DFT results

formula	symmetry	system	theory	remark	result
Sc2 Se2 Te1	Immm, No. 71	-	DFT-HSE06	-	magnetic moment 0.00 μB/atom
zinc-blende SiC	-	zinc on the silicon site	DFT-HSE06	-	ZPL for capture of a valence-band hole (initial charge state -2) 1.38 eV; Franck–Condon relaxation energy on hole trapping by the -2 charge state 0.30 eV; avg. phonon energy (h⁺ capture at q = -2) 65 meV; lower-bound Huang-Rhys factor for capture of a hole by the defect with charge -2 4.7; classical hole capture barrier (q = -2) 0.95 eV; photoluminescence peak energy for radiative recombination of a valence-band hole with the defect in charge state -2 1.07 eV
O3 Pd1 Se1	P2<sub>1</sub>/m, No. 11	chlorine on the oxygen site, Wyckoff 4f, x = 0.3, y = 0.54, z = 0.29	r2SCAN+rVV10 with HSE06 band edges	further charges may be stable	emission linewidth at room temperature for electron capture by the +1 charge state 0.44 eV
B1 F1 Te1	P3m1, No. 156	-	HSE06+BSE	-	ground-state direct-exciton binding energy 0.396 eV; photon energy of the first optically allowed exciton resonance 2.995 eV; index of refraction n at a wavelength of 589 nm accounting for electron-hole attraction 2.964
intermetallic Sc<sub>12</sub>Ni<sub>5</sub>Ga	Immm, No. 71	-	DFT-r2SCAN	-	magnetic moment 0.00 μB/atom
intermetallic NiAu<sub>3</sub>	P4/mmm, No. 123	copper on the gold site (next to 12 Au), 1 out of 24	DFT-r2SCAN	-	ΔE<sub>sub</sub> 0.03 eV
gallium aluminum oxide GaAl<sub>7</sub>O<sub>12</sub>	R-3, No. 148	native aluminum interstitial, under the most favorable growth conditions for the defect	r2SCAN with HSE06 band edges	-	formation energy (charge +3, Fermi level at VBM) -6.40 eV
Ga2 Mg1 N4 Si1	I-42m, No. 121	-	DFT-r2SCAN	-	n<sub>o</sub> 2.181; refractive index n<sub>c</sub> (E ∥ c) 2.198
Al4 P6 S18	C2, No. 5	vacancy on the phosphorus sublattice, 4c position, (x, y, z) = (0.19, 0.19, 0.17), growth chemical potentials minimizing the defect's E<sub>form</sub>	r2SCAN+rVV10 with HSE06 band edges	further charges may be stable	defect formation energy E^f for a mid-gap Fermi level 1.90 eV
manganese chromium boride MnCrB<sub>2</sub>	Amm2, No. 38	with the lattice vectors of WCrB<sub>2</sub>	HISS	doubtful: the cells may be in different spin or electronic states, so their differences needn't come from the stated change	magnetic moment 0.78 μB/atom
MgHfFe4	F-43m	-	DFT-r2SCAN	-	volume per atom 14.2 Å³ per atom
B1 Li1 O3 Rb2	C2, No. 5	-	DFT-r2SCAN	-	mean Bader charge on rubidium atoms 0.84 e; mean Bader charge on lithium atoms 0.89 e; mean Bader charge on boron atoms 2.37 e; mean Bader charge on oxygen atoms -1.64 e
hafnium zirconium titanium nitride HfZrTi<sub>2</sub>N<sub>4</sub>	P2/m, No. 10	-	DFT-r2SCAN	-	Zr quadrupolar coupling constant C<sub>Q</sub> (absolute value) 1.84 MHz; highest-frequency Zr NQR line 0.495 MHz
Mo1 O5 S1	P-1, No. 2	-	DFT-HSE06	-	magnetic moment 0.00 μB/atom
NiAu2Sb6	P-31m	(11-20) surface, 6.8 Å film	DFT-r2SCAN	-	surface electron affinity χ 4.94 eV
tantalum nitride TaN	I4<sub>1</sub>md, No. 109	(110) surface, slab thickness = 13.3 Å	DFT-HSE06	-	surface electron affinity χ 2.36 eV
CdZn4O5	I-4m2	holes	HSE06+SOC	-	900 K Seebeck coefficient when doped to 1e+18 carriers per cubic centimeter 807 μV/K; 900 K Seebeck coefficient when doped to 1e+19 carriers per cubic centimeter 609 μV/K; 900 K Seebeck coefficient when doped to 1e+20 carriers per cubic centimeter 411 μV/K; 900 K Seebeck coefficient when doped to 1e+21 carriers per cubic centimeter 220 μV/K
SrGa2Te4	I422	-	r2SCAN+SOC	The undoped crystal's own electrons and holes change the coefficient by 10 μV/K or more up to 10¹⁸ per cm³ at 600 K and up to 10¹⁹ at 900 K, and the second set's often at heavier doping and lower temperature too. Those values, of which some even have their sign reversed, hang on the gap, and on giving electrons and holes the same relaxation time. r2SCAN usually makes a gap too narrow. HSE06 gives these bands a gap of 0.71 eV	300 K conductivity-to-relaxation-time ratio (undoped) 0.00056 ×10¹⁸ per Ω m s; 600 K conductivity-to-relaxation-time ratio (undoped) 0.073 ×10¹⁸ per Ω m s; 900 K conductivity-to-relaxation-time ratio (undoped) 0.49 ×10¹⁸ per Ω m s
cesium rubidium rhenium oxide CsRb<sub>2</sub>ReO<sub>4</sub>	I-42m, No. 121	-	MACE-MPA-0 (machine-learned potential)	-	volume per atom 22.3 Å³ per atom
Ge3 Te4	R-3m, No. 166	(01-18) surface	r2SCAN+D4	-	work function φ 4.56 eV
Mg6CrS8	Fm-3m	at 300 K	DFT-r2SCAN	-	cubic-to-harmonic force ratio in percent at classical thermal displacements 21; percent of heat-carrying phonon scattering due to four-phonon processes 9; 100 × κ<sub>C</sub>/(κ<sub>P</sub> + κ<sub>C</sub>) 17
Ta<sub>2</sub>AlC deposited on AlN(10-10)	-	-	DFT-r2SCAN	-	energy per unit interface area 2.29 J m-2
intermetallic RhPd<sub>3</sub>Sn<sub>2</sub>	Pmc2<sub>1</sub>, No. 26	-	DFT-r2SCAN	-	density of states at the Fermi level 0.25 per eV per atom
B1 Br1 O3 Pb2	P321, No. 150	electrons	HSE06+SOC	-	600 K Seebeck coefficient when doped to 1e+18 carriers per cubic centimeter -693 μV/K; 600 K Seebeck coefficient when doped to 1e+19 carriers per cubic centimeter -495 μV/K; 600 K Seebeck coefficient when doped to 1e+20 carriers per cubic centimeter -300 μV/K; 600 K Seebeck coefficient when doped to 1e+21 carriers per cubic centimeter -122 μV/K